{"formula": "TiTaMoCo", "sg": "Imm2, #44", "xc": "MACE-MPA-0 (machine-learned potential)", "heat of formation [eV atom⁻¹]": -0.09}
{"formula": "V2Cr3", "sg": "I4/mmm", "xc": "DFT (r2SCAN)", "heat of formation [eV atom⁻¹]": 0.03}
{"formula": "TiMnB3", "sg": "Cmcm, #63", "xc": "DFT (r2SCAN)", "heat of formation [eV atom⁻¹]": -0.83}
{"formula": "GeAs2 (germanium diarsenide)", "sg": "Pbam, #55", "xc": "HSE06+D3", "heat of formation [eV atom⁻¹]": -0.04}
{"formula": "YGaBAs3", "sg": "C222_1, #20", "xc": "hybrid DFT (HSE06)", "heat of formation [eV atom⁻¹]": -0.20}
{"formula": "WSn3S3Se5", "sg": "P3m1, #156", "xc": "r2SCAN-L", "remark": "doubtful: it includes the strain energy of another functional's geometry", "heat of formation [eV atom⁻¹]": -0.37}
{"formula": "TlIn2IO8", "sg": "Cmmm, #65", "xc": "DFT (r2SCAN)", "heat of formation [eV atom⁻¹]": -1.03}
{"formula": "Ca5LaZn6", "sg": "Cmmm, #65", "xc": "DFT (r2SCAN)", "heat of formation [eV atom⁻¹]": -0.26}
{"formula": "Rb2TeO3", "sg": "C2/m", "xc": "DFT (r2SCAN)", "heat of formation [eV atom⁻¹]": -1.62}
{"formula": "HgSc4As4S", "sg": "R3m", "xc": "r2SCAN+D3(BJ)", "heat of formation [eV atom⁻¹]": -0.96}
{"formula": "V6O13 (hexavanadium tridecaoxide)", "sg": "Fmmm, #69", "experimental value": "V6O13 (C2/m): formation enthalpy -4456 kJ/mol (298 K)", "xc": "DFT (r2SCAN)", "heat of formation [eV atom⁻¹]": -2.58}
{"formula": "Mg2Pd5Pt5", "sg": "C2/m, #12", "xc": "DFT (r2SCAN)", "heat of formation [eV atom⁻¹]": -0.35}